Ti$_3$VN$_4$ (No. 221) by r2SCAN meta-GGA => α$_V$/3 at 1000 K 9.0 ×10⁻⁶ K⁻¹, α$_V$/3 at 1300 K 9.2 ×10⁻⁶ K⁻¹
Y$_2$Cu$_2$O$_2$TeSe (No. 99) by r2SCAN meta-GGA => ordinary index of refraction n$_o$ (E ⊥ c) 2.809, n (E ∥ c) 2.596
YGe$_2$ (No. 8) by r2SCAN meta-GGA => C$_{46}$ -4.0 GPa
DyGa$_3$ (No. 221) by r2SCAN meta-GGA => optical reflectivity R at 450 nm 72 %, optical reflectivity R at 550 nm 71 %, optical reflectivity R at 633 nm 69 %, optical reflectivity R at 650 nm 69 %
Ba$_2$MgAu$_4$Al$_3$ (No. 115) by r2SCAN meta-GGA => optical reflectivity R at 450 nm 63 %, optical reflectivity R at 550 nm 66 %, optical reflectivity R at 633 nm 64 %, optical reflectivity R at 650 nm 65 %
orthorhombic perovskite YScO$_3$ by evGW0@r²SCAN => strong optical absorption onset E$_{onset}$ at 10 μm⁻¹ 7.568 eV, spectral reflectance at 589 nm 10.23 %, index of refraction n for 589 nm light 1.940, extinction coefficient at 589 nm 0.000, index of refraction n for 193 nm light 2.293, extinction coefficient at 193 nm 0.000
LuYO$_2$(O$_2$) (No. 8), yttrium vacancy, equilibrated with the crystal's decomposition phases by r²SCAN with HSE06 band edges (remark: further charges may be stable) => formation energy ΔE$_f$ with the Fermi level at the center of the bandgap 0.34 eV
Co$_2$CrV$_3$(PO$_4$)$_6$ (No. 1) by r²SCAN+U => hole eff. mass (11° from c) 4.6 m0, hole eff. mass (17° from bc-plane normal) 22 m0
C$_6$H$_8$F$_5$NS (No. 2) by r²SCAN+rVV10 => C$_{24}$ 0.8 GPa, C$_{25}$ -2.6 GPa, C$_{26}$ 1.2 GPa, C$_{34}$ -1.5 GPa, C$_{35}$ 1.8 GPa, C$_{36}$ -0.7 GPa
Sr$_2$ScNbO$_6$ (No. 14) by r2SCAN meta-GGA => mean atomic volume 13 Å3/atom
CoRh2GeO6 (R3) by r²SCAN+U => K$_0$ 227 GPa
KAgPo (No. 129) by r2SCAN meta-GGA => cell length a 4.951 Å, c-axis lattice parameter 8.030 Å, density ρ 6.006 g/cm3, mean nearest-neighbor separation 3.205 Å
alpha-AgGaO$_2$ by r2SCAN meta-GGA => energy offset between the first and second valence bands 0.93 eV
TlAgAcCl$_5$ (No. 15) by r²SCAN+rVV10 => mean atoms-in-molecules (AIM) charge on Tl 0.76 e, mean atoms-in-molecules (AIM) charge on Ag 0.59 e, mean atoms-in-molecules (AIM) charge on Ac 2.26 e, mean atoms-in-molecules (AIM) charge on Cl -0.72 e
LiTi3O4 (C2/m) by r2SCAN meta-GGA => cohesive energy (E$_{coh}$) 6.13 eV/atom, DOS at the Fermi level 0.37 per eV per atom
CaSn$_2$S$_4$ (No. 40) by r²SCAN+rVV10 => m$_h$* along c 0.62 m0, hole effective mass along the a axis 0.63 m0, m*$_h$,b 0.69 m0